Formula; Space group; Theory; Remark; Net moment per formula unit [μB]
Mg(ClO4)2; R-3; r2SCAN+rVV10; -; 0.00
BaSnSb2S6; P21/c; r2SCAN+rVV10; -; 0.00
K4In3RuO8; R-3m; DFT-r2SCAN; -; 0.00
V2Ni7Ge; C2/m; DFT-r2SCAN; -; 0.00
InGaIr2S6; Fdd2; DFT-r2SCAN; -; 0.00
CaCuF4; I4/mcm; DFT-PBE; other calculations of this phase find no net moment; 1.00
double perovskite Ba2MnWO6; Fm-3m; DFT-r2SCAN; -; 0.00
La2As3S; P21/m; DFT-r2SCAN; -; 0.00
GdOs2GeSi; I4mm; DFT-r2SCAN; -; 7.21
K3AlO3; C2/m; HSEsol; -; 0.00
InAlP2; P3m1; LAK; -; 0.00
CoMg; Pm-3m; HISS; another spin order may be lower; 1.87
NbZnGa2; I4/mmm; DFT-r2SCAN; -; 0.00
Mn2Fe5Zn; I4/mmm; HSE12; "doubtful: it relaxed to a cell whose proportions differ from the given one's by over 8%; another spin order may be lower"; 23.6
kagome-staircase Ni3V2O8; -; r2SCAN+U; the magnetic order is undecided; 2.00
PtCoNi; P3m1; N12; another spin order may be lower; 2.63